| Formula | Symmetry | Theory | Remark | Energy above hull [meV/atom] | Density [g/cm³] |
|---|---|---|---|---|---|
| K<sub>2</sub>TmYO<sub>4</sub> | P2/m, #10 | r²SCAN | 4f levels left out | 2 | 5.30 |